Calculated properties

crystal  symmetry  functional  result
ScNi4Ir  F-43m  r2SCAN meta-GGA  average Bader charge of Sc 1.64 e; average Bader charge of Ni -0.18 e; average Bader charge of Ir -0.91 e
La3LuSe4F4  Imm2  HSE06 hybrid DFT  mean nearest-neighbour (NN) distance of lanthanum for a coordination number of 3 2.458 angstrom